{"formula": "amorphous Zr54Ca46", "xc": "DFT-r2SCAN", "remark": "a learned potential made the glass; the alloy has partly unmixed; not converged", "absolute Seebeck coefficient at 300 K [μV K⁻¹]": 0.9}
{"formula": "melt-quenched amorphous Mo–Ti–Nb–P (58 at.% Mo, 16 at.% Ti, 12 at.% Nb and 14 at.% P)", "xc": "DFT-r2SCAN", "remark": "a learned potential made the glass; not converged", "absolute Seebeck coefficient at 300 K [μV K⁻¹]": 0.6}